Simulation summary

With r2SCAN with HSE06 band edges, we obtain for Se on As's site in Ca5Ga2As6 [Pbam] (site 4h at 0.16 0.1 0.5) a number of unpaired electrons per defect of charge +1 of 0.00, a number of unpaired electrons per defect of charge 0 of 1 and a number of unpaired electrons per defect of charge -1 of 0.00.